Calculated properties

r2SCAN+rVV10 run on C17H20N2 (space group P21) finished: energy above hull (E_hull) = 149 meV atom⁻¹, cohesive energy = 4.85 eV/atom, mass density = 1.25 g/cm³
r2SCAN meta-GGA run on YZrFe4 (space group F-43m, no. 216) finished: B0 = 118 GPa
r2SCAN meta-GGA run on Ta9Ir8AuIn2Sn7 (space group I-4m2, no. 119) finished: B0 = 190 GPa
r2SCAN meta-GGA run on Dy2Pd2Pb (space group P4/mbm, no. 127) finished: B0 = 92 GPa
r2SCAN with HSE06 band edges run on Rb2Ag4S3 (space group C2/m), interstitial Rb, in the growth that favours it most finished: charge-state +1 formation energy (EF at the VB maximum) = 1.52 eV, charge-state 0 formation energy (EF at the VB maximum) = 2.43 eV
r2SCAN+rVV10 run on Ba2TbInSe5 (space group Cmc21) finished: density of states effective mass for electrons = 0.27 mₑ, conduction band effective density of states Nc at 300 K = 3.6e+18 per cm³, gap to the next-higher conduction band = 0.49 eV, hole effective mass mp* = 0.99 mₑ, hole DOS effective mass = 1.2 mₑ, effective density of states in the valence band at 300 K = 3.4e+19 per cm³
r2SCAN+U run on SrMgVF6 (space group P-31c, no. 163), for T = 300 K finished: κL along a in a single 100 nm grain = 3.2 W m-1 K-1, phonon thermal conductivity in the b direction inside one 100 nm grain = 3.2 W m-1 K-1, lattice thermal conductivity κL of an individual 100 nm crystallite along the c axis = 2.8 W m-1 K-1
HSE06 hybrid DFT run on BiSe2 (space group C2/m) finished: calculated band-gap energy = 1.24 eV
r2SCAN meta-GGA run on YNiSn2 (space group Immm, no. 71) finished: λ at the reflectance dip = 400 nm, R_min at the reflectivity dip = 47 %
r2SCAN meta-GGA run on Sr2RuRhSi2 (space group P-4m2, no. 115) finished: single-crystal elastic constant C11 = 148 GPa, single-crystal elastic constant C12 = 43.4 GPa, single-crystal elastic constant C13 = 15.0 GPa, single-crystal elastic constant C33 = 24.8 GPa, single-crystal elastic constant C44 = 21.0 GPa, single-crystal elastic constant C66 = 73.4 GPa
r2SCAN meta-GGA run on TaCo3S4 (space group P-43m, no. 215) (remark: not the ground state; doubtful: the cells may be in different spin or electronic states, so their differences needn't come from the stated change) finished: lowest zone-centre optic mode frequency (negative when imaginary) = -695.2 cm^-1
r2SCAN+rVV10 with HSE06 band edges run on SnSe on HfNCl (remark: this method failed a lab check: barrier for holes) finished: valence band offset ΔEv (positive if lower in the top layer) = -2.81 eV
r2SCAN meta-GGA run on HfGe2Si3N8 (space group C2/m, no. 12), substitutional indium impurity at the silicon site (InSi) (6-fold site), site fraction 1/6 finished: lattice constant a = 10.12 angstrom, lattice parameter b = 5.872 angstrom, c lattice constant = 5.827 angstrom, ⟨d⟩ from the doped site to its 6 NNs = 2.175 angstrom, relative change in mean atomic volume = 4.191 %
optPBE-vdW run on ScAuIn (space group P-62m, no. 189) finished: formation energy = -0.64 eV/atom
r2SCAN+U run on Tl2CdVF6 (space group Fm-3m) finished: splitting between the top valence band and the next same-spin band = 0.00 eV
r2SCAN meta-GGA run on HoWO4Br (space group P-1, no. 2) finished: hole eff. mass (a direction) = 0.39 mₑ